La₄BiTe₂Se in P2/m was studied in r2SCAN+rVV10, where its volume equals 33.0 Å³/atom.
Fe3Ni2 in P4/mmm was studied in r2SCAN, where its magnetic moment equals 1.95 μB/atom. In the lab, Fe0.6Ni0.4 (alloy, Fm-3m) shows a saturation moment per atom of 1.82 μB.
Within r2SCAN, Sc₃P₂ in Pnma is found to have an electrons per atom (filled shells, Sc 3d) of 1.9, a band centre from the Fermi level (filled shells, Sc 3d) of -2.20 eV, an electrons per atom (filled shells, P 3p) of 4.1 and a band centre from the Fermi level (filled shells, P 3p) of -3.54 eV.
Within r2SCAN, Sm2SCl4 in C2/c (remark: 4f levels left out) is found to have a gap slope with pressure of 3.7 meV/GPa, a computed gap slope with log volume of -0.19 eV, a computed least direct gap slope with log volume of -0.30 eV and a hydrostatic bulk modulus of 52.5 GPa.
Within r2SCAN, VRh₂Cu in Pmmn is found to have an electrons per atom (filled shells, V 3d) of 3.8, a band centre from the Fermi level (filled shells, V 3d) of -2.62 eV, an electrons per atom (filled shells, Rh 4d) of 8.3, a band centre from the Fermi level (filled shells, Rh 4d) of -3.21 eV, an electrons per atom (filled shells, Cu 3d) of 9.7 and a band centre from the Fermi level (filled shells, Cu 3d) of -3.03 eV.
Within MACE-MPA-0 (machine-learned potential), LaAg₂Al₂ in I4/mmm (+3% uniaxial strain along [110], other dimensions held) is found to have a lowest optical phonon at the zone centre (negative if imaginary) of 54.21 cm⁻¹.
Within r2SCAN shifted to the HSE06 gap, RbCuPu₂S₄ in Cmcm is found to have a computed onset above band gap of 0.02 eV, an onset of direct absorption at 10 per μm of 1.66 eV, a direct absorption at 589 nm of 5.8 per μm and an efficiency of an ideal solar cell 0.5 μm thick by direct absorption of 31.1 %.
Rb₂SO₂F₄ in I4/mmm was studied in SevenNet-0 (machine-learned potential), where its formation energy equals -1.99 eV/atom.
Within r2SCAN, W₃Pt in Pm-3n is found to have a Poisson's ratio (Hill average) of 0.346, a longitudinal speed of sound in a polycrystal of 4.831 km/s, a transverse speed of sound in a polycrystal of 2.341 km/s and an elastic Debye temperature of 312.9 K.
Within r2SCAN, CdBeSe2 in Pmc21 (at 600 K) is found to have a lattice thermal conductivity within one 100 nm grain (a) of 3.1 W/(m K), a lattice thermal conductivity within one 100 nm grain (b) of 1.8 W/(m K) and a lattice thermal conductivity within one 100 nm grain (c) of 1.8 W/(m K).
Within PBEsol+DMFT, NbCo in Pmma is found to have a largest lasting moment of a d shell in the paramagnet of 0.258 μB, a largest instantaneous moment of a d shell of 1.745 μB and a mass enhancement of the quasiparticles of 1.363.
B2 LiAg was studied in r2SCAN, where its highest phonon frequency equals 374 cm-1, its mean phonon frequency equals 200 cm-1, its Debye temperature of the mean phonon frequency equals 383 K, its widest phonon gap equals 187 cm-1, its zero point energy equals 37.1 meV/atom and its isochoric specific heat at 298 K equals 0.391 J/(g K).
Within the study of a defect in HSE06 (with r2SCAN+rVV10's lattice and size correction), the F(O) defect in tetragonal terbium pyrogermanate (remark: 4f levels left out) is found to have a defect's acceptor level by HSE06, above the valence-band top of 4.22 eV, a defect's deepest level by HSE06, from the nearer band edge of 1.62 eV and a F's donor level below the conduction-band bottom, by HSE06 of 1.62 eV.
Positive charge carriers (holes) in SrLa₅F₁₇ in P1 was studied in r2SCAN + spin-orbit coupling, where its Seebeck coefficient at 300 K (doping 1e+18 per cm³) equals 677 μV/K, its Seebeck coefficient at 300 K (doping 1e+19 per cm³) equals 480 μV/K, its Seebeck coefficient at 300 K (doping 1e+20 per cm³) equals 287 μV/K and its Seebeck coefficient at 300 K (doping 1e+21 per cm³) equals 125 μV/K.
Within r2SCAN+rVV10, La₄GaPS₂ in P2/m is found to have a resistivity times mean free path along worst axis of 51.2 ×10⁻¹⁶ Ω m².
Within r2SCAN+U+rVV10, TlYFeCl₆ in C2 is found to have an electron density of states mass of 8.4 m_e, an effective density of conduction states at 300 K of 6.1e+20 per cm³, a distance to the next conduction band of its spin of 0.14 eV, a distance to the conduction bottom of the other spin of 1.02 eV, a hole mass of 17 m_e and a hole density of states mass of 9.5 m_e.
Within HSEsol, alpha-niobium dioxide in I4₁/a is found to have a computed least direct gap of 1.54 eV.
Fe₂Al₃ in P-3m1 was studied in HSE06 (remark: not the ground state), where its computed band gap equals 0.00 eV.
Within SOGGA, Sr₂Cu in Pnma (remark: doubtful: it includes the strain energy of another functional's geometry) is found to have a formation energy of 0.01 eV/atom.
Within r2SCAN, Hf4InSnC2 in P-6m2 is found to have a bulk modulus of 144 GPa.
Tl4MnPu3O12 in Im-3m was studied in r2SCAN, where its magnetic moment equals 0.55 μB/atom.
Within PBEsol, In₂HfO₅ in Cmcm is found to have a lowest optical phonon at the zone centre (negative if imaginary) of 74.66 cm⁻¹, a mean electronic relative permittivity of 4.257, a mean lattice thermal conductivity at 300 K of 6.604 W/(m K), a mean lattice thermal conductivity at 300 K with a single isotope of each element of 6.612 W/(m K) and a long-wavelength refractive index (mean over directions) of 2.063.
YZn₃As₃ in Ama2 was studied in r2SCAN shifted to the HSE06 gap, where its computed onset above band gap equals 1.05 eV, its onset of direct absorption at 10 per μm equals 2.18 eV, its direct absorption at 589 nm equals 6.0 per μm and its efficiency of an ideal solar cell 0.5 μm thick by direct absorption equals 8.7 %.
Within HSE06, Y₃NbO₇ in I2₁3 is found to have a computed least direct gap of 4.81 eV and a computed band gap with spin-orbit coupling of 4.77 eV.